Simulation summary

1. 12R-Cs2NaFeF6: r2SCAN+U energy above hull (E_hull) 0.0 meV atom⁻¹, density 4.43 g/cm³